We ran r2SCAN on IrRh4Ti [Cmmm] and found that its maximum ρλ over the transport axes is 10.8 ×10⁻¹⁶ Ω m².
We ran r2SCAN on HfZrPt [Pnma] and found that its maximum ρλ over the transport axes is 45.0 ×10⁻¹⁶ Ω m².
When ZnAu2Ca8 [Cm] is calculated with r2SCAN, the maximum ρλ over the transport axes is 39.9 ×10⁻¹⁶ Ω m².
We ran r2SCAN on MoFe14Al [Cmmm] and found that its maximum ρλ over the transport axes is 26.1 ×10⁻¹⁶ Ω m² and its transport spin polarization is 34 %.
We ran r2SCAN on Sn4Ti3Zr2 [P2_1/c] and found that its maximum ρλ over the transport axes is 37.1 ×10⁻¹⁶ Ω m².
When CeCu2Al5 [Immm] is calculated with r2SCAN, the maximum ρλ over the transport axes is 24.2 ×10⁻¹⁶ Ω m² and the transport spin polarization is -22 %.
We ran r2SCAN on Pd5CdAs [P4/mmm] and found that its maximum ρλ over the transport axes is 17.7 ×10⁻¹⁶ Ω m².
We ran r2SCAN on Ta5Mo4Au [P4/mmm] and found that its maximum ρλ over the transport axes is 17.3 ×10⁻¹⁶ Ω m².
When Fe5B2As [I4/mcm] is calculated with r2SCAN, the maximum ρλ over the transport axes is 34.8 ×10⁻¹⁶ Ω m².
When Ga4IrRh2Ca [R-3m] is calculated with r2SCAN, the maximum ρλ over the transport axes is 123 ×10⁻¹⁶ Ω m².
We ran r2SCAN on GaNi8As2 [Immm] and found that its maximum ρλ over the transport axes is 18.6 ×10⁻¹⁶ Ω m².
When Bi3In12Zn [P4/mmm] is calculated with r2SCAN, the maximum ρλ over the transport axes is 14.7 ×10⁻¹⁶ Ω m².